First-principles data

Crystal, Space group, Case, Method, Remark, Result, lab value
Sr2Bi2O7, Imma, -, r2SCAN+D3(BJ)+SOC, -, volume 15 Å³/atom, -
ZrTeSe, P3m1, -, r2SCAN+rVV10, -, magnetic moment 0.0 μB/atom, -
Sc3CSF, P21/m, -, HSE06, -, sizes of the largest moments within atomic spheres (Sc) 0.10 μB, -
rhombohedral Ni3Se2, R32, "(10-10) surface, 6.9 Å film", PBEsol, -, density of states within about 0.2 eV of the Fermi level 0.815 states/eV per atom, -
a-Si0.83Al0.17OxNy (N/(N+O) = 0.56), -, -, r²SCAN, a learned potential made the glass, static dielectric constant 7.404, -
antifluorite K2Se, "Fm-3m, no. 225", -, B3LYP, -, formation energy -1.3 eV/atom, "formation enthalpy = -373 kJ/mol, or -1.29 eV/atom (CaF2 structure (C1), 298 K)"
orthorhombic CaGe2La3, "Pmc21, no. 26", -, r²SCAN, -, mean Bader charge (Ca) 1.29 e; mean Bader charge (La) 0.95 e; mean Bader charge (Ge) -2.08 e, -
monoclinic CaS6Y5, "C2/m, no. 12", -, r²SCAN, -, elastic constant (C44) 75.6 GPa; elastic constant (C55) 76.9 GPa; elastic constant (C66) 54.2 GPa; elastic constant (C15) -31.8 GPa; elastic constant (C25) 32.3 GPa; elastic constant (C35) -0.3 GPa, -
monoclinic Li3Np2PuSe6, "C2/m, no. 12", -, r²SCAN, -, formation energy -1.8 eV/atom, -
orthorhombic MgMnO4Si, "Pnma, no. 62", -, r2SCAN+U, -, "rms displacement at 298 K (Si, a) 0.068 Å; rms displacement at 298 K (Si, b) 0.065 Å; rms displacement at 298 K (Si, c) 0.056 Å; rms displacement at 298 K (O, a) 0.082 Å; rms displacement at 298 K (O, b) 0.077 Å; rms displacement at 298 K (O, c) 0.071 Å", -
La4CuAl3O12, Im-3m, -, r²SCAN, -, mean spins with what they induce (Cu) 2 μB, -
hexagonal Al3ScZr5, "P63/mcm, no. 193", -, r²SCAN, -, states at the Fermi level 0.72 per eV per atom, -
cubic At6Fr2Pa, "Fm-3m, no. 225", -, r2SCAN+rVV10, -, energy above hull 0.0 meV/atom; density 7.09 g/cm³; formation energy with spin-orbit coupling -1.135 eV/atom, -
"F-43m BeS(110) on P63/mmc WSe2(0001), fit 2", -, -, r2SCAN+rVV10, -, work of separation 0.246 J/m²; shortest distance across 3.47 Å; interface dipole -0.0116 eV, -
tetragonal AgGaTa, "P4/nmm, no. 129", -, PBEsol, -, lowest optical phonon at the zone centre (negative if imaginary) 59.86 cm⁻¹, -
tetragonal Bi2La2PSc2, "I4/mmm, no. 139", "(100) face, d_slab = 12.1 Å", r²SCAN, -, density of states within about 0.2 eV of the Fermi level 0.981 states/eV per atom, -